Crystal & Symmetry & Functional & Ratio of absorption cross-section to particle volume for a small sphere suspended in water at wavelengths of 400 to 700 nm [μm²/μm³] & Ratio of absorption cross-section to particle volume for a small sphere suspended in water at wavelengths of 700 to 1350 nm [μm²/μm³] \\
\hline
ThRh2Cd & P4/mmm & DFT-r2SCAN & 11 & 3.1 \\
orthorhombic CuIn2Sc & Cmcm & DFT-r2SCAN & 12 & 4.5 \\